We ran r2SCAN+U on Mg6MnVO8 [P4/mmm] and found that its nearest neighbours (Mg–O) is 2.06 Å, its nearest neighbours (Mn–O) is 2.13 Å and its nearest neighbours (V–O) is 2.13 Å.
When NaH [No. 221] is calculated with r2SCAN meta-GGA, the nearest neighbours (Na–H) is 2.54 Å.